Formula	Space group	Functional	Energy above hull [meV/atom]	Cohesive energy [eV/atom]	States at Fermi level [per eV per atom]	Unenhanced Sommerfeld coefficient [mJ/(mol K²)]	Density [g/cm³]	Formation energy with spin-orbit coupling [eV/atom]
SrCa3Pt	Pmn21	r2SCAN+rVV10	41	3.39	0.60	7.10	3.53	-0.425